DFT results

Task: estimate the r²SCAN result for Sn4P3 (R-3m).
Answer: resistivity at 300 K of a square wire 8 nm wide in r2SCAN 33.8 μΩ cm

Task: estimate the r²SCAN result for osmium-189 Mössbauer spectra of Ca₂YOsO₆ (calcium yttrium osmium oxide) (P2₁/c).
Answer: isomer shift against a source of ¹⁸⁹Ir (Os) -0.09 mm/s

Task: estimate the HSE06 result for CeP₆N₁₂H₄ (Fmm2).
Answer: calculated band gap 0.2 eV

Task: estimate the r²SCAN and HSE06 result for Cu₃CdTi₄O₁₂ (copper cadmium titanium oxide) (Im3̄).
Answer: electronic permittivity 6.01, ionic permittivity 225, refractive index 2.45, birefringence 0.000, reflectance below the gap 0.177 and electronic polarisability 30.1 Å³ per formula unit

Task: estimate the r²SCAN result for Bi on the Al site (site 2 of 2) in D022 titanium trialuminide (I4/mmm) (1 in every 27 substituted).
Answer: density of states within about 0.4 eV of the Fermi level 0.372 states/eV per atom

Task: estimate the r²SCAN+rVV10 result for 6H-cadmium diiodide (P3m1).
Answer: energy above hull 0.0 meV/atom, cohesive energy 2.12 eV/atom, density 5.65 g/cm³ and formation energy with spin-orbit coupling -0.696 eV/atom
When CdI2 (hexagonal) is measured, the formation enthalpy is -203.3 kJ/mol, or -0.7024 eV/atom (298 K). When CdI2 (phase not stated) is measured, the cohesive energy is 1.77 eV per atom. When CdI2 (α (C6), P-3m1) is measured, the density is 5.67 g/cm³.

Q: What does r²SCAN give for dirhodium trisulfide (R3̄c)?
A: The magnetic moment is 0.0 μB/atom.

Q: What does r²SCAN shifted to the HSE06 gap + SOC give for rhombohedral BiI3 (R-3)?
A: The refractive index at 589 nm (across c) is 3.80 and the refractive index at 589 nm (along c) is 3.41.
As measured, it has a refractive index of 2.48 (single crystal, in the basal plane) and a refractive index of 2.26 (single crystal, along c).